According to HSE06, VOF [P41212] has a magnetic moment per formula unit of 2.00 μB. According to PBE, RuNi6Al [P4/mmm] (remark: another spin order may be lower) has a magnetic moment per formula unit of 3.65 μB. At the LAK level, Co2CuIn [P3m1] (remark: another spin order may be lower) shows a magnetic moment per formula unit of 3.85 μB. According to HSE06, SrZr2O5 [Pnma] has a magnetic moment per formula unit of 0.00 μB. According to r2SCAN+U, MgFeTi4O10 [Amm2] has a magnetic moment per formula unit of 0.00 μB. At the r2SCAN level, BiSbS [P3m1] shows a magnetic moment per formula unit of 0.00 μB. At the r2SCAN+rVV10 level, Sc2Ti2Si2H [I4/mmm] shows a magnetic moment per formula unit of 1.24 μB. According to r2SCAN, Co3RuAg6Cu6 [Pm] (remark: another spin order may be lower) has a magnetic moment per formula unit of 6.67 μB.